Simulation summary

At the HSE06 with spin–orbit coupling level, tetragonal AgAs2In3Te2 in P-4m2 shows an electron effective mass along the lightest direction of 0.044 mₑ, a largest eigenvalue of the electron effective-mass tensor of 0.051 mₑ, an electron DOS effective mass of 0.040 mₑ, an effective DOS Nc (T = 300 K) of 2e+17 per cm³, an effective mass of a hole (m*h) of 0.38 mₑ and a smallest eigenvalue of the hole effective mass tensor of 0.32 mₑ. Experimentally, BiSbTe3 (R-3m) has a hole mass of 0.14 m_e (single crystal, cyclotron mass, field normal to sample surface, p-type metallic sample, Shubnikov-de Haas oscillations). According to HSE06 with spin–orbit coupling, rhombohedral BiSbTe3 in R3m has an electron effective mass along the lightest direction of 0.10 mₑ, a largest eigenvalue of the electron effective-mass tensor of 0.95 mₑ, an electron DOS effective mass of 0.34 mₑ, an effective DOS Nc (T = 300 K) of 5e+18 per cm³, an effective mass of a hole (m*h) of 0.13 mₑ and a smallest eigenvalue of the hole effective mass tensor of 0.10 mₑ.